Calculated properties

1. tetragonal PdTi2 in No. 129: HSE06 cell volume (Z = 2) 97.57 Å³
2. tetragonal Cu2HfSe4Zn in No. 82: r2SCAN cell volume (Z = 2) 367.1 Å³
3. Sb3O2Se3 in I4/mmm: r²SCAN+rVV10 cell volume (Z = 4) 668.8 Å³
4. tetragonal CoLi3Ni12 in No. 123: HSE06 cell volume 174.4 Å³, number of formula units Z 1
5. perovskite CoHoO3: rev-vdW-DF2 cell volume (Z = 4) 203.6 Å³
6. Cs2Cu6S2TeSe in Cm: HSE06 (remark: doubtful: it relaxed to a cell whose proportions differ from the given one's by over 8%) cell volume 751.3 Å³, number of formula units Z 2
7. rhombohedral BiHg2O6Sb in No. 148: PET-OMat-S (machine-learned potential) cell volume (hexagonal axes) 439.2 Å³, number of atoms in the cell 30, volume per atom 14.64 Å³
8. tetragonal Mn2RhTi in No. 99: r2SCAN cell volume 57.88 Å³, number of atoms in the cell 4, volume per atom 14.47 Å³
9. Au5Cu3Sn8 in P-3m1: PBE cell volume 360.0 Å³, number of atoms in the cell 16, volume per atom 22.50 Å³
10. Zr4NbC5 in I4/m: SevenNet-l3i5 (machine-learned potential) cell volume 255.7 Å³, number of formula units Z 2
11. orthorhombic AgAuCuIn2Sn in No. 25: PBEsol cell volume (6 atoms) 126.8 Å³, volume per atom 21.13 Å³
12. cubic In2Rh in No. 225: BEEF-vdW cell volume (12 atoms) 267.4 Å³, volume per atom 22.28 Å³
13. tetragonal AlLiSe2 in No. 140: PET-OMAD-S (machine-learned potential) cell volume 326.4 Å³, number of atoms in the cell 16
14. tetragonal C3La2Ni5 in No. 127: r²SCAN+rVV10 cell volume (20 atoms) 272.8 Å³, volume per atom 13.64 Å³
15. monoclinic AgAlO8Se2 in No. 12: HSE06 cell volume (Z = 2) 331.8 Å³, volume per atom 13.83 Å³
16. orthorhombic ordered Zr0.5Ti0.5B in No. 38: r2SCAN cell volume 97.04 Å³, number of atoms in the cell 8
17. hexagonal H3O3Y: r2SCAN cell volume (14 atoms) 120.7 Å³
18. triclinic HgMg5S2Se2Te2 in No. 1: PBEsol cell volume (12 atoms) 328.5 Å³
19. LaCeTaO6 in P321: r2SCAN cell volume 392.3 Å³, number of atoms in the cell 27
20. tetragonal Pt2Rh5 in No. 139: PET-OMat-S (machine-learned potential) cell volume 202.9 Å³, number of atoms in the cell 14
21. orthorhombic NiPdSi2 in No. 59: PBEsol cell volume (8 atoms) 101.7 Å³, volume per atom 12.72 Å³
22. trigonal InSn2Te3 in No. 164: r²SCAN+rVV10 cell volume 185.3 Å³, number of atoms in the cell 6
23. hexagonal diamond Si: SCC-DFTB (tight binding) cell volume (4 atoms) 81.47 Å³
24. orthorhombic O3SiZn in No. 72: PET-OMAD-S (machine-learned potential) cell volume (40 atoms) 556.3 Å³
25. monoclinic BaCs2O8Rb2SrTh2 in No. 3: r2SCAN cell volume (16 atoms) 337.0 Å³
26. La3MnInS7 in P63: PBEsol (remark: not the ground state) cell volume (24 atoms) 547.4 Å³
27. Xe in Im-3m: LDA cell volume (2 atoms) 100.9 Å³
28. rhombohedral BaCaO12Sn2Sr2Ti2 in No. 160: r2SCAN cell volume (hexagonal axes) 770.4 Å³, number of formula units Z 3
29. monoclinic HfS2Se2Zr in No. 8: PET-OMat-S+D3(BJ) (machine-learned potential) cell volume 276.5 Å³, number of formula units Z 2
30. hexagonal FeGaU in No. 189: MACE-MPA-0 (machine-learned potential) cell volume 147.4 Å³, number of atoms in the cell 9
31. orthorhombic Ge4Ho3Pd4 in No. 71: PBE cell volume (Z = 2) 413.4 Å³
32. orthorhombic CdCsF5K2 in No. 71: SOGGA cell volume 348.0 Å³, number of atoms in the cell 18